## cubic NaScSn (F-43m), temperature: 300, grain: 50
Boltzmann equation in PET-MAD, on a structure that the potential relaxed and DFT didn't results
relative coherence contribution to the lattice thermal conductivity at 300 K (BTE, machine-learned potential): 1 %
Γ_4ph/Γ_total of heat-carrying modes (300 K, BTE, ML potential): 6 %
phonon mean-free-path at a normalised accumulated thermal conductivity of 0.5 at 300 K (Peierls–Boltzmann equation, ML interatomic potential): 56.3 nm
κl,avg (grain size 50 nm, 300 K, MLIP-BTE): 3.27 W m-1 K-1

## tetragonal PtHfO4 (I41md), temperature: 300, grain: 20
Boltzmann equation in PET-MAD, on a structure that the potential relaxed and DFT didn't results
relative coherence contribution to the lattice thermal conductivity at 300 K (BTE, machine-learned potential): 3 %
Γ_4ph/Γ_total of heat-carrying modes (300 K, BTE, ML potential): 5 %
phonon mean-free-path at a normalised accumulated thermal conductivity of 0.5 at 300 K (Peierls–Boltzmann equation, ML interatomic potential): 65.8 nm
κl,avg (grain size 20 nm, 300 K, MLIP-BTE): 5.32 W m-1 K-1

## tetragonal rutile tin dioxide, temperature: 300
Boltzmann equation in PET-MAD, on a structure that the potential relaxed and DFT didn't results
relative coherence contribution to the lattice thermal conductivity at 300 K (BTE, machine-learned potential): 0.0 %
Γ_4ph/Γ_total of heat-carrying modes (300 K, BTE, ML potential): 4 %
phonon mean-free-path at a normalised accumulated thermal conductivity of 0.5 at 300 K (Peierls–Boltzmann equation, ML interatomic potential): 67.5 nm

## tetragonal K3Sr2As3 (I-42m), temperature: 300
Boltzmann equation in PET-MAD, on a structure that the potential relaxed and DFT didn't results
relative coherence contribution to the lattice thermal conductivity at 300 K (BTE, machine-learned potential): 28 %
Γ_4ph/Γ_total of heat-carrying modes (300 K, BTE, ML potential): 17 %
phonon mean-free-path at a normalised accumulated thermal conductivity of 0.5 at 300 K (Peierls–Boltzmann equation, ML interatomic potential): 6.9 nm

## monoclinic bismuth phosphate (P21/c), temperature: 300
Boltzmann equation in PET-MAD, on a structure that the potential relaxed and DFT didn't results
relative coherence contribution to the lattice thermal conductivity at 300 K (BTE, machine-learned potential): 36 %
Γ_4ph/Γ_total of heat-carrying modes (300 K, BTE, ML potential): 11 %
phonon mean-free-path at a normalised accumulated thermal conductivity of 0.5 at 300 K (Peierls–Boltzmann equation, ML interatomic potential): 1.8 nm

## trigonal PtHf2Se6 (P-3m1), temperature: 300
Boltzmann equation in PET-MAD, on a structure that the potential relaxed and DFT didn't results
relative coherence contribution to the lattice thermal conductivity at 300 K (BTE, machine-learned potential): 1 %
Γ_4ph/Γ_total of heat-carrying modes (300 K, BTE, ML potential): 7 %
phonon mean-free-path at a normalised accumulated thermal conductivity of 0.5 at 300 K (Peierls–Boltzmann equation, ML interatomic potential): 70.2 nm

## rhombohedral SrAl2As2 (R-3m), temperature: 300, grain: 50
Boltzmann equation in PET-MAD, on a structure that the potential relaxed and DFT didn't results
relative coherence contribution to the lattice thermal conductivity at 300 K (BTE, machine-learned potential): 1 %
Γ_4ph/Γ_total of heat-carrying modes (300 K, BTE, ML potential): 8 %
phonon mean-free-path at a normalised accumulated thermal conductivity of 0.5 at 300 K (Peierls–Boltzmann equation, ML interatomic potential): 43.6 nm
κl,avg (grain size 50 nm, 300 K, MLIP-BTE): 6.33 W m-1 K-1

## trigonal Li2ZnW2N4 (P3m1), temperature: 300
Boltzmann equation in PET-MAD, on a structure that the potential relaxed and DFT didn't results
relative coherence contribution to the lattice thermal conductivity at 300 K (BTE, machine-learned potential): 1 %
Γ_4ph/Γ_total of heat-carrying modes (300 K, BTE, ML potential): 5 %
phonon mean-free-path at a normalised accumulated thermal conductivity of 0.5 at 300 K (Peierls–Boltzmann equation, ML interatomic potential): 49.0 nm
a-axis lattice thermal conductivity at 300 K (BTE, machine-learned potential): 35.85 W m-1 K-1
lattice thermal conductivity κb at 300 K from BTE calculations with an ML potential: 35.85 W m-1 K-1
lattice thermal conductivity along the c axis at 300 K (BTE, MLIP): 4.85 W m-1 K-1

## K3AsO3 (P213), temperature: 300
Boltzmann equation in PET-MAD, on a structure that the potential relaxed and DFT didn't results
relative coherence contribution to the lattice thermal conductivity at 300 K (BTE, machine-learned potential): 43 %
Γ_4ph/Γ_total of heat-carrying modes (300 K, BTE, ML potential): 17 %
phonon mean-free-path at a normalised accumulated thermal conductivity of 0.5 at 300 K (Peierls–Boltzmann equation, ML interatomic potential): 8.3 nm

## MgTh3As2O4 (I-4m2), temperature: 300
Boltzmann equation in PET-MAD, on a structure that the potential relaxed and DFT didn't results
relative coherence contribution to the lattice thermal conductivity at 300 K (BTE, machine-learned potential): 3 %
Γ_4ph/Γ_total of heat-carrying modes (300 K, BTE, ML potential): 5 %
phonon mean-free-path at a normalised accumulated thermal conductivity of 0.5 at 300 K (Peierls–Boltzmann equation, ML interatomic potential): 22.3 nm

## orthorhombic BaHgTe2 (Pnma), temperature: 300
Boltzmann equation in PET-MAD, on a structure that the potential relaxed and DFT didn't results
relative coherence contribution to the lattice thermal conductivity at 300 K (BTE, machine-learned potential): 14 %
Γ_4ph/Γ_total of heat-carrying modes (300 K, BTE, ML potential): 12 %
phonon mean-free-path at a normalised accumulated thermal conductivity of 0.5 at 300 K (Peierls–Boltzmann equation, ML interatomic potential): 8.5 nm

## LiBaScO3 (Cmcm), temperature: 300
Boltzmann equation in PET-MAD, on a structure that the potential relaxed and DFT didn't results
relative coherence contribution to the lattice thermal conductivity at 300 K (BTE, machine-learned potential): 6 %
Γ_4ph/Γ_total of heat-carrying modes (300 K, BTE, ML potential): 7 %
phonon mean-free-path at a normalised accumulated thermal conductivity of 0.5 at 300 K (Peierls–Boltzmann equation, ML interatomic potential): 14.2 nm

## hexagonal Na2TaNbS4 (P-6m2), temperature: 300
Boltzmann equation in PET-MAD, on a structure that the potential relaxed and DFT didn't results
relative coherence contribution to the lattice thermal conductivity at 300 K (BTE, machine-learned potential): 1 %
Γ_4ph/Γ_total of heat-carrying modes (300 K, BTE, ML potential): 11 %
phonon mean-free-path at a normalised accumulated thermal conductivity of 0.5 at 300 K (Peierls–Boltzmann equation, ML interatomic potential): 41.1 nm

## orthorhombic K2TlAs2 (Pnma), temperature: 300
Boltzmann equation in PET-MAD, on a structure that the potential relaxed and DFT didn't results
relative coherence contribution to the lattice thermal conductivity at 300 K (BTE, machine-learned potential): 32 %
Γ_4ph/Γ_total of heat-carrying modes (300 K, BTE, ML potential): 13 %
phonon mean-free-path at a normalised accumulated thermal conductivity of 0.5 at 300 K (Peierls–Boltzmann equation, ML interatomic potential): 10.3 nm

## orthorhombic CsGaSBr2 (Pca21), temperature: 300
Boltzmann equation in PET-MAD, on a structure that the potential relaxed and DFT didn't results
relative coherence contribution to the lattice thermal conductivity at 300 K (BTE, machine-learned potential): 29 %
Γ_4ph/Γ_total of heat-carrying modes (300 K, BTE, ML potential): 16 %
phonon mean-free-path at a normalised accumulated thermal conductivity of 0.5 at 300 K (Peierls–Boltzmann equation, ML interatomic potential): 1.9 nm

## monoclinic PtSnO4 (P2/m), temperature: 300, grain: 20
Boltzmann equation in PET-MAD, on a structure that the potential relaxed and DFT didn't results
relative coherence contribution to the lattice thermal conductivity at 300 K (BTE, machine-learned potential): 1 %
Γ_4ph/Γ_total of heat-carrying modes (300 K, BTE, ML potential): 15 %
phonon mean-free-path at a normalised accumulated thermal conductivity of 0.5 at 300 K (Peierls–Boltzmann equation, ML interatomic potential): 43.4 nm
κl,avg (grain size 20 nm, 300 K, MLIP-BTE): 9.15 W m-1 K-1

## monoclinic Sr4PdO5 (C2/c), temperature: 300
Boltzmann equation in PET-MAD, on a structure that the potential relaxed and DFT didn't results
relative coherence contribution to the lattice thermal conductivity at 300 K (BTE, machine-learned potential): 12 %
Γ_4ph/Γ_total of heat-carrying modes (300 K, BTE, ML potential): 6 %
phonon mean-free-path at a normalised accumulated thermal conductivity of 0.5 at 300 K (Peierls–Boltzmann equation, ML interatomic potential): 18.8 nm

## Be3As2 (P42/nmc), temperature: 300
Boltzmann equation in PET-MAD, on a structure that the potential relaxed and DFT didn't results
relative coherence contribution to the lattice thermal conductivity at 300 K (BTE, machine-learned potential): 3 %
Γ_4ph/Γ_total of heat-carrying modes (300 K, BTE, ML potential): 9 %
phonon mean-free-path at a normalised accumulated thermal conductivity of 0.5 at 300 K (Peierls–Boltzmann equation, ML interatomic potential): 21.6 nm

## RbInO2 (R-3m), temperature: 300
Boltzmann equation in PET-MAD, on a structure that the potential relaxed and DFT didn't results
relative coherence contribution to the lattice thermal conductivity at 300 K (BTE, machine-learned potential): 2 %
Γ_4ph/Γ_total of heat-carrying modes (300 K, BTE, ML potential): 10 %
phonon mean-free-path at a normalised accumulated thermal conductivity of 0.5 at 300 K (Peierls–Boltzmann equation, ML interatomic potential): 22.5 nm